DFT results

| crystal | space group | functional | S_vib(50 K) [J/(mol K)] | S_vib(100 K) [J/(mol K)] | S_vib(200 K) [J/(mol K)] | S_vib(298 K) [J/(mol K)] | S_vib(600 K) [J/(mol K)] | S_vib(1000 K) [J/(mol K)] |
|---|---|---|---|---|---|---|---|---|
| BaCoRuO6 | P312, #149 | r²SCAN+U | 18.9 | 53.1 | 119.7 | 179.1 | 312.3 | 421.2 |